First-principles data

AuPdCaGe (P4/nmm) | r2SCAN | absorption of a small sphere in water (400 to 700 nm): 24 μm²/μm³ | absorption of a small sphere in water (700 to 1350 nm): 7.9 μm²/μm³
ordered YGe0.5Si0.5 (Amm2) | r2SCAN | absorption of a small sphere in water (400 to 700 nm): 12 μm²/μm³ | absorption of a small sphere in water (700 to 1350 nm): 7.5 μm²/μm³